With r²SCAN+rVV10, we obtain for rhombohedral CsSbO3 (R-3) a ΔE_f of -1.8 eV atom⁻¹.
Calculations on trigonal La3Al2RhO9 (lanthanum aluminum rhodium oxide) (P-3m1) with r2SCAN yield a calculated minimum vertical gap between the valence and conduction bands of 2.44 eV.
With r2SCAN, we obtain for NaSi3BO8 (P-1) (at 600 K) a cubic-to-harmonic force ratio in percent at classical thermal displacements of 18, a four-phonon scattering as a percentage of all scattering of heat-carrying phonons of 26 and a percentage of κ_lat carried by phonon coherences of 42.
Calculations on tetragonal NpPt5Si (neptunium platinum silicide) (P4/mmm) with r2SCAN yield a 3p orbital population per Si atom (occupied states) of 2.8 and a barycentre of the filled part of the Si 3p band referenced to the Fermi energy of -5.50 eV.
With r²SCAN+rVV10, we obtain for cubic SrMg(110) grown on cubic Y2O3(110) a shortest interatomic distance across the interface of 1.99 Å and an interfacial dipole shift of 1.62 eV.
Calculations on tetragonal CuBe4O5 (copper beryllium oxide) (P4_2/mmc) with r²SCAN+U yield a net magnetic moment μ of 0.0 μB per atom.
Calculations on tetragonal intermetallic Cr3RuRh2 (P4/mmm) with r2SCAN yield a real part of the dielectric constant at a wavelength of 633 nm of -16 and an Im(ε) at 633 nm of 25.
With r²SCAN with HSE06 band edges, we obtain for V_Bi in orthorhombic BiMg2O2(PO4) (Pnma) (in the growth regime where the defect forms most readily) a formation energy (E_F = E_g/2) of 3.17 eV.
Calculations on trigonal MgIrTlH6 (magnesium iridium thallium hydride) (P312) with HSE06 yield a calculated E_gap of 2.4 eV.
With r2SCAN, we obtain for orthorhombic LaNiSi2 (lanthanum nickel silicide) (Cmcm) a L* of 74, a CIELAB a* of 1, a CIE 1976 b* coordinate of 3 and a chroma in the CIE L*a*b* colour space of 3.
Calculations on monoclinic LiCo2O4 (lithium cobalt oxide) (P2/m) (temperature: 300 K) with r²SCAN+U yield a median group velocity v_g of the heat carriers in the direction of maximum thermal conductivity of 4.2 km s⁻¹ and a median τ of heat-carrying phonons along the κ_max direction of 3.7 ps.
With r2SCAN, we obtain for monoclinic Na2RuO4 (sodium ruthenium oxide) (P2_1/c) a conduction-band effective mass along b of 1.4 m0.
With r2SCAN, we obtain for orthorhombic intermetallic Mn2Ni3Pd3 (Pmmm) a local magnetic moment on Mn of 3.89 Bohr magnetons.
Calculations on tetragonal intermetallic Sc5ZrCo4 (P4/mmm) with r2SCAN yield a density of 5.33 g/cc.
Calculations on monoclinic K2Sc2PaS6 (potassium scandium protactinium sulfide) (C2/m) with r²SCAN+rVV10 yield a 3p orbital population per S atom (occupied states) of 4.8 and a centroid of the occupied S 3p PDOS (E_VBM = 0) of -3.73 eV.
With r2SCAN, we obtain for monoclinic Ag2SiF6 (C2/m) an atomic volume of 13 Å³ per atom.
Calculations on monoclinic Sr2NpPuO6 (strontium neptunium plutonium oxide) (P2_1/c) with r2SCAN yield a hull distance of 9 meV per atom, a cohesive energy (E_coh) of 6.21 eV atom⁻¹, a density of 7.92 g/cc and a formation energy with SOC of -3.404 eV atom⁻¹.
Calculations on monoclinic SrLaMnTaO6 (Pc) with r²SCAN+U yield a C46 of 0.0 GPa.
Calculations on orthorhombic intermetallic Ta3Ru (Cmcm) with HSE06 yield a calculated E_gap of 0.0 eV.
Calculations on Fm-3m Ag(100) on P-43n Ag3PO4(110) with r²SCAN+rVV10 with HSE06 band edges (remark: this method failed a lab check: a barrier's change between two metals on one substrate) yield a Schottky barrier to the conduction band of 0.72 eV and a Schottky barrier to the valence band of 1.05 eV.
With r²SCAN + SOC, we obtain for trigonal CaFeTeO6 (P-31c) a spin magnetization μ₀M of 0.41 T.
With r2SCAN, we obtain for monoclinic Hg2IrF8 (mercury iridium fluoride) (C2/m) a Curie temperature (Tc) of 2.2 K, a T_ord (mean field) of 3.6 K, a Θ_CW of 3.6 K, a spin-wave bandwidth of 3.8 meV, a spin-wave stiffness of 6.6 meV Å² and an exchange stiffness coefficient of 0.02 pJ/m.
With HSE06, we obtain for K3AsO3S (R3c) a calculated E_gap of 4.8 eV.
With r²SCAN+rVV10 and r²SCAN, we obtain for monoclinic KSmGeSe4 (P2_1) a valence-band Fröhlich constant of 2.18, a hole polaron stabilization energy of 47 meV, a polaron-renormalized hole effective mass of 1.3 m0 and a mean longitudinal optical phonon energy of 21 meV.